tetragonal Ti2IrZn (space group P4/mmm, no. 123); DFT-r2SCAN; occupation n_3d per Ti atom: 3.0; Ti 3d-band center vs. EF (occupied states): -2.36 eV; occupation n_5d per Ir atom: 8.0; Ir 5d-band center vs. EF (occupied states): -3.76 eV; occupation n_3d per Zn atom: 9.9; Zn 3d-band center vs. EF (occupied states): -7.72 eV